DFT results

Task: estimate the r²SCAN result for the (100) surface of rock-salt HoSe in Fm-3m (ending in HoSe over HoSe).
Answer: direction-averaged surface stress (tensile positive) 2.7 N/m

Task: estimate the r²SCAN result for the (10-10) surface of BaLaPt2Zn2 in P-3m1 (ending in Zn (out of PtZn) over Pt (out of PtZn) and BaLa).
Answer: direction-averaged surface stress (tensile positive) 1.2 N/m

Task: estimate the r²SCAN result for the (010) surface of Ba2In2O5 in Pmm2 (ending in half a plane of InO over O).
Answer: direction-averaged surface stress (tensile positive) 1.7 N/m

Q: What does r²SCAN+U give for the (001) surface of wolframite-type MnMoO4 in P2/c (ending in O over O and MnMo)?
A: The direction-averaged surface stress (tensile positive) is 0.0 N/m.

Q: What does r²SCAN give for the (0001) face of TiMoC₂ in R3̄m, #166 (terminated by a half-occupied layer of Ti, with C beneath)?
A: The direction-averaged surface stress (tensile positive) is 0.4 N/m.

Task: estimate the r²SCAN result for the (001) face of SrCu₂SiS₄ in I4̄2m, #121 (terminated by a half-occupied layer of Cu, with 2 S beneath).
Answer: direction-averaged surface stress (tensile positive) 0.3 N/m

Q: What does r²SCAN+rVV10 give for the (001) face of TiSnS₃ in Pnma, #62 (S-terminated, with Sn beneath)?
A: The direction-averaged surface stress (tensile positive) is 0.2 N/m.

Task: estimate the r²SCAN result for the (111) face of Mg₂RhPt in Fm3̄m, #225 (terminated by a half-occupied layer of Pt, with Mg beneath).
Answer: direction-averaged surface stress (tensile positive) 1.3 N/m

Task: estimate the r²SCAN result for the (130) face of Zr₄BN₂ in Cmcm, #63 (ZrB-terminated, with 2 Zr beneath).
Answer: direction-averaged surface stress (tensile positive) 2.8 N/m

Q: What does r²SCAN give for the (010) face of ScFeB₄ in Pbam, #55 (B-terminated, with B and Sc beneath)?
A: The direction-averaged surface stress (tensile positive) is 0.5 N/m.

Task: estimate the r²SCAN result for the (101) face of stannite-type Cu₂HgSnSe₄ (terminated by a half-occupied layer of Hg, with Se beneath).
Answer: direction-averaged surface stress (tensile positive) -0.1 N/m

Q: What does r²SCAN give for the (101) face of VPt in P4/mmm, #123 (VPt-terminated, with VPt beneath)?
A: The direction-averaged surface stress (tensile positive) is 1.4 N/m.

Task: estimate the r²SCAN result for the (111) surface of NbAu in Cmme (ending in Au over Nb).
Answer: direction-averaged surface stress (tensile positive) 1.7 N/m

Task: estimate the r²SCAN+rVV10 result for the (100) face of K₃AuO in Pm3̄m, #221 (terminated by a half-occupied layer of KAu, with K₂O beneath).
Answer: direction-averaged surface stress (tensile positive) 0.1 N/m

Task: estimate the r²SCAN result for the (100) face of LuTiSi in P4/nmm, #129 (LuTiSi-terminated, with LuTiSi beneath).
Answer: direction-averaged surface stress (tensile positive) 1.4 N/m

Q: What does r²SCAN give for the (10-10) surface of CaZnSn in P63/mmc (ending in half a plane of Ca over ZnSn)?
A: The direction-averaged surface stress (tensile positive) is -0.1 N/m.

Task: estimate the r²SCAN+rVV10 result for the (110) face of Ba₈AgN₂ in C2/m, #12 (Ba-terminated, with Ba and N beneath).
Answer: direction-averaged surface stress (tensile positive) 0.0 N/m

Task: estimate the r²SCAN+rVV10 result for the (20-1) surface of La6SbP2Te3 in C2/m (ending in half a plane of Te over 3 La).
Answer: direction-averaged surface stress (tensile positive) -0.1 N/m

Task: estimate the r²SCAN+rVV10 result for the (100) face of Cd₃BeSe₄ in P4̄3m, #215 (terminated by a half-occupied layer of Cd, with 2 Se beneath).
Answer: direction-averaged surface stress (tensile positive) 0.0 N/m

Q: What does r²SCAN give for the (001) surface of CrB-type YSi in Cmcm (ending in YSi over YSi)?
A: The direction-averaged surface stress (tensile positive) is 2.2 N/m.

Q: What does r²SCAN give for the (11-20) surface of Ag6ZrF12 in R-3 (ending in AgF over F)?
A: The direction-averaged surface stress (tensile positive) is -0.3 N/m.

Q: What does r²SCAN give for the (010) face of Mn₅Ir in Cmmm, #65 (terminated by 2 Mn, with MnIr beneath)?
A: The direction-averaged surface stress (tensile positive) is -0.3 N/m.

Q: What does r²SCAN give for the (101) face of scheelite-type YVO₄ (Y-terminated, with O beneath)?
A: The direction-averaged surface stress (tensile positive) is -0.1 N/m.

Task: estimate the r²SCAN result for the (111) face of B2 ScPt (terminated by a half-occupied layer of Pt, with Sc beneath).
Answer: direction-averaged surface stress (tensile positive) 1.9 N/m